r2SCAN+U predicts that CsNaNpBr6 in P-31c has a μ_0M_s of 0.090 T.
r2SCAN+U predicts that Cs2CoPd3F12 in P-1, triclinic has a μ_0M_s of 0.19 T.
DFT-r2SCAN predicts that Li3MnPtO6 in C2, monoclinic has a μ_0M_s of 0.22 T and a spin polarization of the density of states at the Fermi level of 96 %.
DFT-r2SCAN gives ZnMn5S8 in F-43m, cubic a μ_0M_s of 0.49 T and a spin polarization of the density of states at the Fermi level of 100 %.
DFT-r2SCAN predicts that NbRuRhCu in Pmmm has a μ_0M_s of 0.10 T and a spin polarization of the density of states at the Fermi level of -46 %.
DFT-r2SCAN gives PtV3O9 in C2/c, monoclinic a μ_0M_s of 0.057 T and a spin polarization of the density of states at the Fermi level of 55 %.
DFT-r2SCAN predicts that BaMn3Ge2 in P63/mmc has a μ_0M_s of 0.33 T and a spin polarization of the density of states at the Fermi level of 13 %.
r2SCAN+U+rVV10 gives Na3MoBr8 in C222, orthorhombic a μ_0M_s of 0.033 T and a spin polarization of the density of states at the Fermi level of 96 %.
r2SCAN+U predicts that Rb2Ce3O6 in C2/m, monoclinic has a μ_0M_s of 0.10 T and a spin polarization of the density of states at the Fermi level of 100 %.
DFT-r2SCAN gives Mg2Ni3Rh in R-3m, rhombohedral a μ_0M_s of 0.056 T and a spin polarization of the density of states at the Fermi level of 5 %.
r2SCAN+U gives Tl2HgUCl6 in P1, triclinic a μ_0M_s of 0.062 T.
r2SCAN+U predicts that KV2(P2O7)2 in P-1, triclinic has a μ_0M_s of 0.12 T and a spin polarization of the density of states at the Fermi level of 100 %.
DFT-r2SCAN gives Pd7Cu2 in C2/m, monoclinic a μ_0M_s of 0.091 T and a spin polarization of the density of states at the Fermi level of -19 %.
DFT-r2SCAN gives EuMn2GeN in Cmcm, orthorhombic a μ_0M_s of 0.94 T and a spin polarization of the density of states at the Fermi level of 81 %.
r2SCAN+U predicts that SrNp(PO4)2 in Cmce has a μ_0M_s of 0.22 T.
DFT-r2SCAN predicts that Pu2Rh2In in P4/mbm, tetragonal has a μ_0M_s of 1.08 T and a spin polarization of the density of states at the Fermi level of 65 %.
r2SCAN+U predicts that SrCu3Pd4O12 in Im-3, cubic has a μ_0M_s of 0.17 T and a spin polarization of the density of states at the Fermi level of 80 %.
DFT-r2SCAN gives Ti2Nb in P21/m, monoclinic a μ_0M_s of 0.036 T and a spin polarization of the density of states at the Fermi level of 2 %.
r2SCAN+rVV10 gives K4Ce3BiSe8 in R-3m, rhombohedral a μ_0M_s of 0.024 T.
r2SCAN+rVV10 predicts that La3BiAs in Pnma, orthorhombic has a μ_0M_s of 0.067 T and a spin polarization of the density of states at the Fermi level of -12 %.
DFT-r2SCAN predicts that NaZnF4 in P21/c, monoclinic has a μ_0M_s of 0.15 T.
r2SCAN+U predicts that Ba2Cu2RhO6 in C2/m, monoclinic has a μ_0M_s of 0.22 T.
DFT-r2SCAN predicts that ordered Zr0.25Ti0.75Zn2 in P3m1, trigonal has a μ_0M_s of 0.34 T and a spin polarization of the density of states at the Fermi level of -5 %.
DFT-r2SCAN predicts that Ca4ZnGa in P4/mmm has a μ_0M_s of 0.030 T and a spin polarization of the density of states at the Fermi level of 0.0 %.